Compound  Symmetry  System  Method  Remark  Result
RbRhO2  No. 166  -  DFT-PBEsol  doubtful  hole effective mass mh* harmonically averaged over directions 8.573 mₑ
CdHgSb4S8  No. 12  -  r2SCAN+rVV10  -  hole effective mass mh* harmonically averaged over directions 0.621 mₑ; mixing energy relative to HgSb2S4 and CdSb2S4 in the C2/m structure 12.10 meV/atom
SbNO  Cc  -  AM05  doubtful: it relaxed to a cell whose proportions differ from the given one's by over 8%  hole effective mass mh* harmonically averaged over directions 2.334 mₑ; Voigt–Reuss–Hill shear modulus 9.53 GPa; polycrystalline Young's modulus (Hill) 24.88 GPa; isotropic Poisson ratio (VRH) 0.305; isotropic aggregate VP 2.839 km/s
Sr2BaPbS4  No. 10  -  mBEEF  -  hole effective mass mh* harmonically averaged over directions 0.857 mₑ
Li3PSe4  Pmn21  -2.4% biaxial strain in the (010) plane  DFT-PBEsol  doubtful  hole effective mass mh* harmonically averaged over directions 1.215 mₑ
CsKNa2Mg4P4  No. 107  -  DFT (r2SCAN)  doubtful  hole effective mass mh* harmonically averaged over directions 0.774 mₑ
LiAgIn2Se4  No. 82  -  r2SCAN+D3(BJ)  -  hole effective mass mh* harmonically averaged over directions 0.485 mₑ
KP3O8  No. 12  -  DFT-PBEsol  -  hole effective mass mh* harmonically averaged over directions 2.083 mₑ; median energy of optical excitations 12.60 eV
chalcopyrite ZnSiN2  -  -  DFT (LDA)  -  hole effective mass mh* harmonically averaged over directions 1.148 mₑ; Voigt–Reuss–Hill shear modulus 127.4 GPa; polycrystalline Young's modulus (Hill) 320.8 GPa; C11 331.2 GPa; C12 158.3 GPa
HfZrMo4O16  No. 5  +1% biaxial strain in the (001) plane  AM05  doubtful  hole effective mass mh* harmonically averaged over directions 2.082 mₑ
Na2LiSbSe4  No. 82  -  rMGGAC  -  hole effective mass mh* harmonically averaged over directions 5.545 mₑ
C4H4Cl2  No. 2  at 1.5 GPa  PBEsol+D3  -  hole effective mass mh* harmonically averaged over directions 2.850 mₑ